Simulation summary

1. Ba2CaWO6 (Fm-3m): r²SCAN mean Bader charge (Ba) 1.61 e, mean Bader charge (Ca) 1.57 e, mean Bader charge (W) 3.14 e, mean Bader charge (O) -1.32 e
2. ZrNi2ZnAl4 (I4/mmm): r²SCAN (remark: metallic, and in good metals electrons carry most of the heat) bulk over shear modulus 1.48, longitudinal sound speed 6.68 km/s, transverse sound speed 3.98 km/s, mean sound speed 4.41 km/s, Debye temperature 540 K, minimum lattice thermal conductivity 1.4 W/(m K)
3. GaGeSe (R-3m): HSE06 with spin–orbit coupling undoped Seebeck coefficient with scattering by density of states (600 K) -810 μV/K, undoped Seebeck coefficient with scattering by density of states (900 K) -544 μV/K
4. I-42d CuGaSe2(110) on F-43m ZnSe(110): r²SCAN+rVV10 valence offset (film less substrate) 0.97 eV [experimental value: the interface of ZnSe with CuGaSe2: valence band offset 0.6 eV (in size, core-level XPS)]
5. Ba2Ti6O11N2 (C2/m): r²SCAN electrons per atom (filled shells, N 2p) 4.1, band centre from the valence band top (filled shells, N 2p) -2.13 eV
6. orthorhombic PtOF₂ (Pca2₁, no. 29), substitutional S on the F site, crystallographic site 4a located at 0.16, 0.73, 0.17: r²SCAN+rVV10 with HSE06 band edges unpaired electrons (charge +1) 0.00, unpaired electrons (charge 0) 1
7. tetragonal Ga₃P₂Sb (I-4m2, no. 119): PET-MAD-S 1.6+D3(BJ) (machine-learned potential) volume 22.5 Å³ per atom
8. monoclinic Ca₃AlN₃ (P2₁/c, no. 14): r²SCAN shear modulus 53.3 GPa, Young's modulus 136 GPa, Poisson ratio 0.28, density 3.09 g/cm³, hydrostatic bulk modulus 102 GPa, universal anisotropy index 0.45 [experimental value: density 2.993 g/cm³ (monoclinic, single crystal, calculated from X-ray cell)]